Computed values

DFT (r2SCAN) run on Sc2RuAl4Ge2 (I4/mmm) finished: volume-normalized absorption cross section of a small nanosphere in water (400–700 nm) = 13 μm²/μm³, volume-normalized absorption cross section of a small nanosphere in water (700–1350 nm) = 6.5 μm²/μm³
r²SCAN+rVV10 run on NaLa4Se5 (I4/m) finished: E_f = -2.17 eV per atom
r²SCAN with HSE06 band edges run on zincblende Ge0.5Si0.5, Y_Ge center, growth conditions most conducive to defect formation finished: formation energy with the Fermi level at midgap = 4.01 eV
DFT (r2SCAN) run on La6SbO12(10-11) surface (R-3), outermost layer O, subsurface LaO finished: surface energy per unit area = 0.94 J/m2
r²SCAN+rVV10 run on Se2S (P1) finished: bulk modulus K = 15 GPa
vdW-DF-cx run on Rh3Ni (P6_3/mmc), under an applied pressure of 8 GPa finished: total magnetic moment per atom = 0.41 μB per atom
DFT (r2SCAN) run on ordered Li3Mg0.2Cd0.8 (P4/mmm) finished: mean Bader atomic volume of lithium = 4.3 Å³, mean Bader atomic volume of magnesium = 63.4 Å³, mean Bader atomic volume of cadmium = 61.2 Å³
r²SCAN+U run on NiGe(BO3)2 (R-3) finished: shortest B–O bond length = 1.38 Å, shortest Ge–O bond length = 1.90 Å, shortest Ni–O bond length = 2.09 Å
r²SCAN+rVV10 run on Nd(NO3)3·6H2O (P-1) finished: energy separation between the two highest valence bands = 0.00 eV
hybrid DFT (HSE06) run on K3LiCu2F9 (P-3m1) finished: calculated minimum vertical gap between the valence and conduction bands = 1.11 eV
DFT (r2SCAN) run on alpha-potassium nitrate (Pnma) finished: conduction-band effective mass along a = 2.1 m0, electron effective mass along b = 2.2 m0, me*[001] = 2.5 m0
DFT (r2SCAN) run on SrAgW2O8 (P-1) finished: shear modulus = 36.3 GPa, elastic modulus = 92.8 GPa, ν = 0.28, mass density = 6.84 g/cm3, bulk modulus (K) = 52.2 GPa, universal elastic anisotropy index = 3.4
r²SCAN+rVV10 run on trifluorochlorosilane (SiClF3) (R3m), (12-32) facet finished: surface energy per unit area = 0.10 J/m2
DFT (r2SCAN) run on TiNbGe (P4/nmm) (remark: metallic, and in good metals electrons carry most of the heat) finished: electronic thermal conductivity from the Wiedemann–Franz law at 300 K = 34 W/(m·K), Pugh's ductility index (B/G) = 2.23, longitudinal acoustic velocity = 5.99 km/s, transverse wave speed cT = 3.17 km/s, average sound velocity = 3.55 km/s, Debye temperature θD = 416 K, minimum phonon thermal conductivity = 1.1 W/(m·K)
r²SCAN+rVV10 run on CsH2SI (Pmma) finished: conduction-band effective mass along a = 0.42 m0, me*[001] = 0.50 m0, electron effective mass along b = 0.71 m0
r²SCAN+rVV10 with HSE06 band edges run on tetragonal YSi2(001)/rhombohedral RbTmO2(0001) (remark: this method failed a lab check: a barrier's change between two metals on one substrate; 4f levels left out) finished: n-type Schottky barrier = 4.37 eV, p-type Schottky barrier = 0.744 eV
r²SCAN with HSE06 band edges run on Ni2Ga3 deposited on InP(110) (remark: this method failed its lab check) finished: n-type Schottky barrier = 0.39 eV, p-type Schottky barrier = 0.95 eV
r²SCAN+rVV10 shifted to the HSE06 gap run on Na3Fe(NH3)(CN)5·7H2O (P-1) finished: long-wavelength refractive index = 1.60, electronic dielectric constant = 2.57, n at 589 nm = 1.62, birefringence in the long-wavelength limit = 0.068, optical anisotropy Δn (589 nm) = 0.072, Abbe number (νd) = 44
HSE06 + spin-orbit coupling run on Sr6SbP3 (P21/m), electrons finished: Seebeck coefficient α for a doping density of 1e+18/cm³ at 600 K = -436 uV/K, Seebeck coefficient α for a doping density of 1e+19/cm³ at 600 K = -251 uV/K, Seebeck coefficient α for a doping density of 1e+20/cm³ at 600 K = -142 uV/K, Seebeck coefficient α for a doping density of 1e+21/cm³ at 600 K = -82 uV/K
hybrid DFT (HSE06) run on PuS2O9 (P-1) finished: calculated minimum vertical gap between the valence and conduction bands = 3.38 eV
DFT-LDA run on K2MgBr2Cl2 (I4/mmm) finished: cell volume per atom = 26.4 Å^3/atom
the learned potential PET-MAD, at its own relaxed structure and not DFT's run on BiAl3Te6 (P-31c) finished: MLIP-relaxed volume = 45.23 Å^3/atom, MLIP formation energy (MLIP-relaxed structures) = -0.503 eV per atom, ML-potential decomposition energy (negative if stable, all structures relaxed with the same potential) = 3 meV atom⁻¹
DFT (r2SCAN) run on Hf4Co (I4/m) finished: Hf 5d PDOS per atom integrated over occupied states = 3.1, DOS-weighted average of E − EF over occupied Hf 5d states = -1.79 eV, Co 3d PDOS per atom integrated over occupied states = 7.8, DOS-weighted average of E − EF over occupied Co 3d states = -2.48 eV
DFT (r2SCAN) run on CaLa2Y2 (R-3m) finished: volume-normalized absorption cross section of a small nanosphere in water (400–700 nm) = 20 μm²/μm³, volume-normalized absorption cross section of a small nanosphere in water (700–1350 nm) = 5.1 μm²/μm³